* TiCd (P4/nmm), (001) plane strained biaxially by +1%: rev-vdW-DF2 (remark: doubtful) energy relative to the unstrained structure 1.394 meV atom⁻¹
* AgCuSnS3 (Cc): DFT-r2SCAN atomic volume 22.0 A^3/atom